Calculated properties

When Mg5S3SeTe (space group Imm2) is calculated with CAM-B3LYP, the calculated band gap is 5.29 eV.